1. K2Sn3Cl8 (C2/m, no. 12), Mössbauer hyperfine parameters of 119Sn: r²SCAN+rVV10 mean IS (vs. CaSnO3 or SnO2) 4.21 mm/s
2. Sn2O(C4O4)·H2O (C2/m), 119Sn Mössbauer spectrum: r²SCAN+rVV10 mean IS (vs. CaSnO3 or SnO2) 3.37 mm/s